First-principles data

Fe2P-type Ni2P; r2SCAN meta-GGA; ωp: 3.8 eV; root-mean-square Fermi velocity: 0.30 ×10⁶ m/s; logarithmic moment ωln of the Eliashberg function: 15 meV; coupling-weighted RMS phonon energy: 21 meV; Eliashberg function moment 2∫ω α²F(ω) dω: 220 meV²; phonon energy ħω where cumulative λ(ω) reaches λ/2: 16 meV
cubic Dy3SnC (dysprosium tin carbide) (space group Pm-3m); r2SCAN meta-GGA; ωp: 3.3 eV; root-mean-square Fermi velocity: 0.49 ×10⁶ m/s; logarithmic moment ωln of the Eliashberg function: 14 meV; coupling-weighted RMS phonon energy: 24 meV; Eliashberg function moment 2∫ω α²F(ω) dω: 170 meV²; phonon energy ħω where cumulative λ(ω) reaches λ/2: 12 meV
hexagonal intermetallic YAuSn (space group P63mc); r2SCAN meta-GGA; ωp: 1.5 eV; root-mean-square Fermi velocity: 0.41 ×10⁶ m/s; D(EF) including both spins: 0.13 per eV per atom; dimensionless electron–phonon coupling (EPC) strength λ: 0.11; electron–phonon transport coupling constant λtr: 0.13; phonon energy at 50% of the integrated transport EPC strength λtr: 9.3 meV